First-principles data

Calculations on Ca3Se2S (Pm) with PET-OMAD-S (machine-learned potential) yield a volume of the conventional unit cell (12 atoms) of 336.9 Å³. With optB88-vdW, we obtain for Sn3SSe5 (P3m1) a volume of the unit cell of 241.2 Å³ and a number of formula units Z of 1. Calculations on CF-type monocalcium aluminate with r²SCAN yield a volume of the unit cell of 262.6 Å³ and a number of formula units Z of 4. With PBEsol, we obtain for Ga2SeS (P2/m) a cell volume of 168.7 Å³ and a number of formula units Z of 2. Calculations on Cu2GaBTe4 (I-4) with SevenNet-l3i5+D3(BJ) (machine-learned potential) yield a unit-cell volume of 385.9 Å³ and a number of formula units Z of 2. With PBE, we obtain for Sm-type lithium metal a unit cell volume (hexagonal axes, 9 atoms) of 182.7 Å³. With MACE-MPA-0 (machine-learned potential), we obtain for NiTaSi (R-3m) a unit cell volume (hexagonal axes, 18 atoms) of 276.0 Å³. With r2SCAN+U, we obtain for LiCeSn2Br8 (P2/m) a unit cell volume of 410.4 Å³, a number of atoms in the cell of 12 and a volume per atom of 34.20 Å³. Calculations on HgCdSeTe (Pmm2) with PBEsol yield a conventional cell volume of 125.8 Å³ and a number of formula units Z of 1. With HISS, we obtain for BiAu6Ag2Sb (C2) a unit-cell volume of 387.5 Å³, a number of formula units Z of 2 and a volume per atom of 19.37 Å³. With PBEsol, we obtain for Ti2HfN3 (P2_1/m) a cell volume of 120.7 Å³ and a number of formula units Z of 2. With PET-OMAD-S (machine-learned potential), we obtain for rhombohedral BTO a conventional cell volume (hexagonal axes, Z = 3) of 191.7 Å³. With PET-OMAD-S (machine-learned potential), we obtain for AlIn2Sb3 (Imm2) a unit cell volume (12 atoms) of 391.0 Å³. With LDA, we obtain for tungsten difluoride dioxide (Pmc2_1) a cell volume (10 atoms) of 181.5 Å³. Calculations on fcc cobalt with PBE yield a unit cell volume (4 atoms) of 43.71 Å³ and a volume per atom of 10.93 Å³. Calculations on CdScAsSe (R3m) with mBEEF yield a unit cell volume (hexagonal axes) of 349.1 Å³ and a number of formula units Z of 3. Calculations on Al2Y3Li5Si4 (Immm) with PBE yield a unit-cell volume of 513.5 Å³, a number of atoms in the cell of 28 and a volume per atom of 18.34 Å³. Calculations on NbTiPb2O6 (P4/mmm) with PBE yield a unit cell volume (Z = 1) of 130.9 Å³. Calculations on MoGa2S2 (P6_3/mmc) with vdW-DF-cx yield a cell volume of 182.8 Å³ and a number of atoms in the cell of 10. With HSE06, we obtain for YLaCN2O2 (P3m1) a cell volume V (Z = 1) of 106.4 Å³. Calculations on MgGeN2 (R3m) with PBEsol yield a unit cell volume (hexagonal axes) of 143.7 Å³ and a number of formula units Z of 3. With r²SCAN, we obtain for Al2ZnPd2 (P-3m1) a cell volume V (5 atoms) of 79.30 Å³. With r2SCAN+U, we obtain for RaFe2P2O8 (P-1) a unit cell volume (Z = 1) of 167.4 Å³. With MACE-MPA-0 (machine-learned potential), we obtain for Ir2MoWO8 (Pmmm) (remark: doubtful: it relaxed to a cell whose proportions differ from the given one's by over 8%) a volume of the conventional unit cell of 139.9 Å³, a number of formula units Z of 1 and a volume per atom of 11.66 Å³.